DFT results

At the mBEEF level, tetragonal AgHf4Ir (P4/mmm, No. 123) shows a density of states within about 0.4 eV of the Fermi energy of 0.544 states/eV per atom.